S6Sn2TaTl3 (C2/m) by r2SCAN+rVV10 → Ta 5d orbital occupancy per atom 3.6, S 3p orbital occupancy per atom 4.6, occupied S 3p band centre relative to the VBM -3.68 eV
Bi2Mg4O9 (P-3c1), H interstitial by DD-RSH-CAM → (+/0) level relative to the valence band maximum 3.26 eV, (+/0) level's depth below the conduction band minimum 0.74 eV, (0/-) level relative to the valence band maximum 3.86 eV, (0/-) level's depth below the conduction band minimum 0.14 eV